Calculations on BAs [P6_3/mmc] with r²SCAN+rVV10 yield a cell volume V of 73.70 Å³, a number of atoms in the cell of 4 and a volume per atom of 18.43 Å³.

With r²SCAN, we obtain for ordered Hf0.8Zr0.2C [I4/mmm] a unit cell volume of 251.2 Å³, a number of atoms in the cell of 20 and a volume per atom of 12.56 Å³.

Calculations on B2 CoFe [Pm-3m] with PBEsol yield a unit cell volume of 21.90 Å³, a number of atoms in the cell of 2 and a volume per atom of 10.95 Å³.

Calculations on SbBN2 [P-6m2] with LDA yield a conventional cell volume of 46.43 Å³ and a number of atoms in the cell of 4.

With r²SCAN, we obtain for Ir4Cr [I4/m] a cell volume V (Z = 2) of 136.7 Å³.

Calculations on Si-III with PBE yield a volume of the conventional unit cell (16 atoms) of 295.7 Å³.

With r²SCAN+rVV10, we obtain for ThTl2Cl6 [P-3m1] a cell volume V (Z = 1) of 264.7 Å³ and a volume per atom of 29.41 Å³.

Calculations on PdMoHf2 [P4/mmm] with TM yield a volume of the unit cell (4 atoms) of 71.10 Å³ and a volume per atom of 17.78 Å³.

With r²SCAN+rVV10, we obtain for SnCdBaTe4 [Ama2] a unit cell volume of 1072 Å³ and a number of atoms in the cell of 28.

With PBE+D3, we obtain for MgEu9B20O41S2 [P6_3/m] a volume of the unit cell of 1492 Å³ and a number of atoms in the cell of 146.

Calculations on ScGaInAsS3 [Cm] with PBEsol yield a volume of the unit cell of 362.1 Å³ and a number of atoms in the cell of 14.

Calculations on CsBiSeTe [R3m] with mBEEF yield a cell volume (hexagonal axes, 12 atoms) of 459.3 Å³.